{"compound": "Au4Ge3P5", "space_group": "Pc", "method": "r2SCAN meta-GGA", "unit cell volume [Å³]": 473.3, "number of formula units Z": 2}
{"compound": "Li₈Y", "space_group": "I4/mmm", "method": "r2SCAN meta-GGA", "unit cell volume (18 atoms) [Å³]": 408.6, "volume per atom [Å³]": 22.70}
{"compound": "CaYAg₂Ga₄", "space_group": "Amm2", "method": "r2SCAN+SOC", "unit cell volume [Å³]": 313.1, "number of formula units Z": 2}
{"compound": "LiSnP", "space_group": "P6₃mc", "method": "r2SCAN meta-GGA", "unit-cell volume [Å³]": 124.6, "number of formula units Z": 2}
{"compound": "CaCuAgSi₂", "space_group": "I4̄m2", "method": "r2SCAN meta-GGA", "unit cell volume [Å³]": 175.8, "number of atoms in the cell": 10, "volume per atom [Å³]": 17.58}
{"compound": "Ti₈LiPdZn₂", "space_group": "I4/mmm", "method": "PET-OMAD-S (machine-learned potential)", "unit cell volume [Å³]": 375.7, "number of formula units Z": 2}
{"compound": "TaRu", "space_group": "P4/mmm", "method": "GGA-PBEsol", "unit cell volume (Z = 1) [Å³]": 30.98}
{"compound": "Li₂Ni₃SbO₈", "space_group": "R3̄m", "method": "CHGNet 0.3.0 (machine-learned potential)", "unit cell volume (hexagonal axes) [Å³]": 443.3, "number of formula units Z": 3}
{"compound": "tetragonal InTe", "method": "BEEF-vdW", "cell volume V (Z = 8) [Å³]": 564.5}
{"compound": "Co₄Mn₃NiB₄", "space_group": "Amm2", "method": "r2SCAN meta-GGA", "remark": "doubtful", "unit cell volume [Å³]": 215.9, "number of atoms in the cell": 24}
{"compound": "Hf₃HF₁₁", "space_group": "Ibam", "method": "r2SCAN meta-GGA", "cell volume V [Å³]": 730.8, "number of atoms in the cell": 60, "volume per atom [Å³]": 12.18}
{"compound": "Ta2WRu", "space_group": "Fm-3m", "method": "LDA+SOC", "volume of the conventional unit cell (Z = 4) [Å³]": 251.2}
{"compound": "Ba3Rh2O9", "space_group": "R-3c", "method": "r2SCAN meta-GGA", "volume of the unit cell (hexagonal axes) [Å³]": 1203, "number of formula units Z": 6, "volume per atom [Å³]": 14.32}
{"compound": "Bi₂Mn₂O₃Se₂", "space_group": "I4/mmm", "method": "r2SCAN meta-GGA", "unit-cell volume (Z = 2) [Å³]": 308.7}
{"compound": "MnFe₂Ge₃", "space_group": "Cmmm", "method": "PET-OMat-S (machine-learned potential)", "cell volume V [Å³]": 176.3, "number of atoms in the cell": 12, "volume per atom [Å³]": 14.69}
{"compound": "BaGe₂P₂", "space_group": "P4₂mc", "method": "GGA-PBE", "conventional cell volume (Z = 4) [Å³]": 510.2}
{"compound": "HfPtSSe₃", "space_group": "P3m1", "method": "PBE+D3(BJ)", "cell volume V (6 atoms) [Å³]": 131.9}
{"compound": "CsDyS₂", "space_group": "R3̄m", "method": "HSE06 hybrid DFT", "unit cell volume (hexagonal axes) [Å³]": 349.3, "number of formula units Z": 3}
{"compound": "MgHg₂Zn₃S₆", "space_group": "P3m1", "method": "optPBE-vdW", "cell volume V [Å³]": 276.9, "number of formula units Z": 1, "volume per atom [Å³]": 23.07}
{"compound": "Zr₂GaP", "space_group": "R3̄m", "method": "GGA-PBEsol", "conventional cell volume (hexagonal axes) [Å³]": 225.5, "number of atoms in the cell": 12}
{"compound": "CaFeNiSi2", "space_group": "I-4m2", "method": "GGA-PBEsol", "volume of the unit cell (Z = 2) [Å³]": 147.0}
{"compound": "La3IrPt2", "space_group": "C2/m", "method": "r2SCAN meta-GGA", "conventional cell volume (24 atoms) [Å³]": 627.4, "volume per atom [Å³]": 26.14}
{"compound": "SrPd5Ge2", "space_group": "Immm", "method": "r2SCAN meta-GGA", "conventional cell volume (Z = 2) [Å³]": 286.2}
{"compound": "SnGe₃O₈", "space_group": "C2", "method": "SevenNet-0 (machine-learned potential)", "volume of the unit cell (24 atoms) [Å³]": 397.2}
{"compound": "LiNbRhGa", "space_group": "F4̄3m", "method": "MACE-MPA-0 (machine-learned potential)", "volume of the conventional unit cell (16 atoms) [Å³]": 231.2, "volume per atom [Å³]": 14.45}
{"compound": "GeSb₂Se₄", "space_group": "R3m", "method": "DFT-LDA", "unit cell volume (hexagonal axes, 21 atoms) [Å³]": 512.1}
{"compound": "FePtPdNi5", "space_group": "P4/mmm", "method": "r2SCAN meta-GGA", "unit cell volume (8 atoms) [Å³]": 95.65}
{"compound": "Ag₁₅GaAl₁₆Te₈S₂₄", "space_group": "P1", "method": "r2SCANh", "cell volume [Å³]": 1498, "number of atoms in the cell": 64}
{"compound": "YNi₂P₂", "space_group": "I4/mmm", "method": "DFT-LDA", "cell volume (Z = 2) [Å³]": 133.2}
{"compound": "AlBN2", "space_group": "P3m1", "method": "MACE-MPA-0 (machine-learned potential)", "volume of the conventional unit cell [Å³]": 66.03, "number of formula units Z": 2, "volume per atom [Å³]": 8.254}
{"compound": "TaInSe₂", "space_group": "P6̄m2", "method": "GGA-PBEsol", "conventional cell volume (4 atoms) [Å³]": 92.02, "volume per atom [Å³]": 23.01}
{"compound": "Cs2MnTe2", "space_group": "Ibam", "method": "r2SCAN+rVV10", "cell volume V (Z = 4) [Å³]": 855.4, "volume per atom [Å³]": 42.77}